Simulation summary

We ran r2SCAN on Sc₈C₃P₂ (C2/m, #12) and found that its 3d-projected local density of states at the Fermi level per eV per scandium atom is 0.80, its 2p-projected local density of states at the Fermi level per eV per carbon atom is 0.043 and its 3p-projected local density of states at the Fermi level per eV per phosphorus atom is 0.071.
We ran r2SCAN with HSE06 band edges on a N-on-O antisite in Sr₂PO₃N (Pnma, #62) (on the 8d position, fractional coordinates 0.23, 0.53, 0.33) and found that its spectral width of the emission at T = 300 K (e⁻ capture, initial q = 0) is 0.73 eV.
When the Pd-Ag-Zn compound PdAgZn (I4mm, #107) is calculated with PBEsol, the Θ_D (elastic) is 256.0 K.
When Cd4SSeTe2 (R3m) (+1% biaxial strain in the (0001) plane) is calculated with PET-MAD-S 1.6 (machine-learned potential), the total energy per atom referenced to zero strain is 1.426 meV atom⁻¹ and the average in-plane stress (tensile positive) is 0.732 GPa.